{"formula": "TaTiMg4N6", "sg": "C2", "xc": "r2SCAN meta-GGA", "formation energy [eV atom⁻¹]": -1.24}